Crystal, Symmetry, Case, experiment, Method, Remark, Result
La₄Al, "C2/m, No. 12", -, -, DFT-r2SCAN, -, shear modulus 15.5 GPa; elastic modulus (E) 39.3 GPa; Poisson's ratio 0.26; calculated density 5.87 g/cm^3; bulk modulus of elasticity 27.1 GPa; A^U 2.8
Lu₅GaS₉, "P1̄, No. 2", "N_{S} center, crystallographic site 2i, (x, y, z) = (0.48, 0.33, 0.04)", -, r2SCAN with HSE06 band edges, -, full width at half maximum of the emission band at 300 K for electron capture at charge 0 0.39 eV
CuO, "Cmce, No. 64", -, "CuO (tenorite, C2/c): density 6.5 g/cm³ (mineral specific gravity)", DFT-r2SCAN, -, lattice parameter along the a axis 3.892 Å; lattice parameter c 7.819 Å; calculated density 6.422 g/cm^3; mean nearest-neighbor separation 1.957 Å
ordered Ge₀.₇Si₀.₃, "Imm2, No. 44", -, -, DFT-PBEsol, -, lowest zone-centre optic mode frequency (negative when imaginary) 64.15 cm^-1
PdUSe3, Pnma, -, -, DFT-r2SCAN, -, optical reflectivity R at 450 nm 37 %; optical reflectivity R at 550 nm 41 %; optical reflectivity R at 633 nm 43 %; optical reflectivity R at 650 nm 43 %
HfNi₇P₂, "I4/mmm, No. 139", -, -, DFT-r2SCAN, -, bulk resistivity times mean free path along the axis where the product is largest 40.5 ×10⁻¹⁶ Ω m²
PNO₂F₆, "C2/m, No. 12", under biaxial strain of +2% in the (001) plane, -, r2SCAN+D3(BJ), doubtful, lattice parameter along the a axis 8.733 Å; lattice parameter b 5.642 Å; lattice parameter c 4.730 Å
Hf₂NbMn₉, "R3̄m, No. 166", -, -, DFT-r2SCAN, -, per-atom electron population of the occupied Hf(5d) states 3.3; Hf 5d-band center vs. E_F (occupied states) -2.02 eV; per-atom electron population of the occupied Nb(4d) states 4.4; Nb 4d-band center vs. E_F (occupied states) -1.76 eV; per-atom electron population of the occupied Mn(3d) states 5.7; Mn 3d-band center vs. E_F (occupied states) -2.94 eV
NbVCu₂Si₄, "P4mm, No. 99", -, -, DFT-r2SCAN, -, unscreened Drude plasma energy 1.82 eV; lowest bare plasma energy over all polarisations 1.70 eV; energy of the lowest plasmon mode 19.91 eV; total solar absorptance of an opaque surface 47 %; fraction of daylight transmitted by a 10-nm-thick film 16 %; hyperbolic bandwidth 0.00 eV
Bi-IV, "Cmce, No. 64", "(100) facet, Bi-terminated, with 2 Bi beneath", -, r2SCAN+rVV10, -, half the trace of the surface stress tensor (tensile positive) 0.2 N/m
Gd₃ScN, "Pm3̄m, No. 221", -, -, MACE-MPA-0 (machine-learned potential), -, cell volume per atom 24.0 Å3/atom
Cd2SnSiP4, I-4, -, -, DFT-r2SCAN, -, calculated density 4.41 g/cm^3; decomposition energy ΔE_d (compound minus competing phases) 4 meV/atom; cohesive energy 3.18 eV atom⁻¹
LaNiRuSn₂, "P4/nmm, No. 129", -, -, DFT (LDA), doubtful: it includes the strain energy of another functional's geometry, ΔE_f -0.50 eV atom⁻¹
NaTmS₂, "R3̄m, No. 166", free holes, -, DFT-HSE06, -, maximum S²σ/τ at 300 K for abs(S) ≥ 100 μV/K 14 ×10¹⁰ W/(m K² s)
Cu2ZnSiS4, Pc, Zn 2p3/2 core level, -, DFT-HSE06, -, E_B measured from E_VBM 1018.68 eV
chalcopyrite LiInTe2, I-42d, "+2.4% biaxial strain in the (110) plane, other dimensions held", -, DFT-PBEsol, -, lowest zone-centre optic mode frequency (negative when imaginary) 42.20 cm^-1; average ε_∞ 7.277; directionally averaged long-wavelength refractive index 2.697
MgSc5Ir4, P4/mmm, "(110) surface, 6.6 Å film", -, DFT-PBEsol, -, E_vac − E_F 3.94 eV
Ti3N, Cmmm, on the lattice of Ti3O, -, DFT-HSE06, -, lowest zone-centre optic mode frequency (negative when imaginary) 180.5 cm^-1
Cu2ZnSnTe2Se2, C2, -, -, "r2SCAN+rVV10, from the elastic constants", -, polycrystalline longitudinal sound velocity 3.97 km/s; polycrystalline shear wave velocity v_s 2.06 km/s; Debye temperature θ_D calculated from elastic constants 231 K
Tl₂PbZrS₄, "C2/c, No. 15", n-type conduction, -, HSE06 + SOC, -, maximum power factor divided by relaxation time at 300 K 2.5 ×10¹⁰ W/(m K² s); maximum power factor divided by relaxation time at 600 K 8.2 ×10¹⁰ W/(m K² s); maximum power factor divided by relaxation time at 900 K 15 ×10¹⁰ W/(m K² s)
SnC₂N₂Se₂, "P1̄, No. 2", under 2 GPa pressure, -, vdW-DF, -, effective mass of electrons 1.34 m₀
Tl₂Pu₂Br₇, "Cmmm, No. 65", -, -, DFT-HSE06, -, computed spin-resolved band gap (one channel) 4.18 eV
Co₂Ni₅Ir₂, "P1̄, No. 2", -, -, DFT-r2SCAN, -, partial DOS of Co 3d states at E_F per eV and Co atom 0.97; partial DOS of Ni 3d states at E_F per eV and Ni atom 0.98; partial DOS of Ir 5d states at E_F per eV and Ir atom 0.85
Pmn21 Cu2ZnSiS4(010) on Pnnm InS(010), -, -, -, r2SCAN+rVV10, -, work of separation 0.338 J m-2; smallest cross-interface atomic separation 2.25 Å; potential step due to the interface dipole -0.725 eV
SrB₂Se₆, "Cmce, No. 64", -, -, r2SCAN+rVV10, -, stiffness matrix element C44 6.9 GPa; stiffness matrix element C55 6.7 GPa; stiffness matrix element C66 32.1 GPa
HfNbGa2, Amm2, -, -, DFT-r2SCAN, -, per-atom electron population of the occupied Ga(4p) states 2.3; Ga 4p-band center vs. E_F (occupied states) -2.97 eV
CdHg₃MgTe₅, "R3m, No. 160", -, -, DFT-PBEsol, -, cell volume per atom 34.3 Å3/atom
Rh₂PdSb, "I4/mmm, No. 139", -, -, DFT-r2SCAN, -, principal component of the electric field gradient at the rhodium site 0.52 ×10²¹ V/m²; η_Q(Rh) 0.00; principal component of the electric field gradient at the palladium site -1.95 ×10²¹ V/m²; η_Q(Pd) 0.00; unsigned quadrupole coupling constant (QCC) of Pd 31.1 MHz; highest ν_NQR(Pd) 9.32 MHz
BaIrPtO₆, "P312, No. 149", -, -, optB88-vdW, -, net spin moment 0.29 μ_B/atom
Cd2InN, R-3m, on the lattice of Mg2InN, -, DFT-HSE06, -, density of states within about 0.2 eV of the Fermi energy 0.319 states/eV per atom; ⟨v_F⟩ 5.391 10⁵ m/s
C₉H₁₂N₂O₇S, "P1̄, No. 2", -, -, r2SCAN+rVV10, -, m_e* (5° from a*) 22 m₀; electron effective mass m_e* at 6° from c 48 m₀
TlNp₂F₈, "C2/m, No. 12", -, -, r2SCAN+U, -, net spin moment 0.00 μ_B/atom